Computed values

## Cs2Ni2PtSe4 in Fmmm, no. 69
r2SCAN+rVV10 results
hole effective mass along [100]: 1.1 m0
b-axis hole mass mh,b: 1.4 m0

## BiCrO4F in C2/m, no. 12, (110) surface plane, a half-occupied layer of O termination above a half-occupied layer of O and Cr, from the bulk band edges
HSE06 hybrid DFT results
VBM depth below vacuum: 9.10 eV

## CrMnP2 in Pmn21, no. 31
r2SCAN meta-GGA results
shear modulus of elasticity: 79.8 GPa
Young's modulus (Y): 175 GPa
Poisson's ratio ν: 0.10
density ρ: 5.03 g/cm^3
bulk modulus B: 70.8 GPa
universal anisotropy index A^U: 0.35

## Cs7Au5H2 in Immm, no. 71
r2SCAN meta-GGA results
shortest Au–H distance: 1.64 Å
shortest Cs–H distance: 3.01 Å
shortest Cs–Au distance: 3.64 Å